We ran DFT-PBEsol on PbGe4SeTe4 [I4/mmm] and found that its unit cell volume is 526.4 Å³, its number of formula units Z is 2 and its volume per atom is 26.32 Å³.

We ran DFT (r2SCAN) on Sm3AlS6 [Cmc21] and found that its cell volume (Z = 4) is 961.6 Å³.

We ran r2SCAN+rVV10 on Rh2Pd3Bi4 [P63/mmc] and found that its volume of the unit cell is 371.2 Å³ and its number of atoms in the cell is 18.

When PdF4 [I41md] is calculated with r2SCAN+rVV10, the cell volume V (Z = 4) is 244.4 Å³.

We ran DFT (r2SCAN) on Mg3Bi2 [R-3] and found that its cell volume V (hexagonal axes, Z = 12) is 1897 Å³.

When FeB-type TiSi [Pnma] is calculated with PET-OMAD-S (machine-learned potential), the conventional cell volume is 116.0 Å³ and the number of formula units Z is 4.

When HfNbN2 [P4/mmm] is calculated with r2SCAN+rVV10, the cell volume V is 44.40 Å³ and the number of atoms in the cell is 4.

When Li4Hf3TiRh4Pb4 [P-43m] is calculated with MACE-MPA-0+D3(BJ) (machine-learned potential), the unit-cell volume is 263.0 Å³ and the number of formula units Z is 1.

We ran hybrid DFT (HSE06) on KGaSe2 [C2/c] and found that its cell volume V is 500.0 Å³ and its number of formula units Z is 4.

When Li4Mg3Bi [Im-3m] is calculated with DFT-PBEsol, the volume of the conventional unit cell (16 atoms) is 321.9 Å³.

We ran DFT (r2SCAN) on Al2SeO6 [P42/mnm] and found that its unit-cell volume (18 atoms) is 159.7 Å³ and its volume per atom is 8.870 Å³.

When Cr5Ga [P-3m1] is calculated with DFT (r2SCAN), the unit cell volume (Z = 1) is 79.50 Å³.